Simulation summary

When tetragonal CoCrV4 in P4/mmm is calculated with r²SCAN, the Re(ε) at 633 nm is 1.8 and the imaginary part of the dielectric function at 633 nm is 30.

When tetragonal InY5Te4 in I4/m is calculated with r2SCAN+rVV10, the n(Te 5s) per atom summed over filled states is 1.6, the centroid of the occupied Te 5s PDOS (EF = 0) is -12.77 eV, the n(Te 5p) per atom summed over filled states is 4.5 and the centroid of the occupied Te 5p PDOS (EF = 0) is -4.43 eV.

We ran DD-r2SCANH with spin-orbit coupling on Cs2MnAl(CN)6 in Fm-3m and found that its calculated energy band gap is 5.70 eV.

We ran r²SCAN on enargite-type copper thiophosphate and found that its frequency of the highest polar LO mode is 505 cm^-1.